[DFT (r2SCAN)] V5MnRu2 (I4/mmm): TMF = 781 K, paramagnetic Curie–Weiss temperature = -1560 K, magnon band width = 608 meV
[HSE06 + SOC] Ca3AlN3 (P2_1/c), negative charge carriers (e⁻): (S²σ/τ)_max at room temperature = 7.7 ×10¹⁰ W/(m K² s), (S²σ/τ)_max at T = 900 K = 20 ×10¹⁰ W/(m K² s)
[r2SCAN+rVV10] Sr4S3O (C2/m): calculated band gap = 2.46 eV
[B3LYP] rock-salt VO (Fm-3m), on the r2SCAN+U structure: calculated band gap = 3.50 eV
[revPBE0] CsBeAs (P-6m2): calculated band gap = 2.12 eV
[WC] SrCu2GeS4 (P3_221): calculated band gap = 1.10 eV [experiment: SrCu2GeS4 (trigonal): band gap 2.8 eV]
[r2SCAN+U] TaMoO4 (I41md): C11 = 582 GPa, C12 = 44.6 GPa, C13 = 183 GPa, C33 = 263 GPa, C44 = 90.6 GPa, C66 = 39.5 GPa
[DFT (r2SCAN)] La4FeSb2S10 (Pbcm), neutral Fe-site vacancy (V_Fe), iron chemical potential at its upper limit: unrelaxed formation energy E_f = 1.12 eV, ΔM_net = 4 Bohr magnetons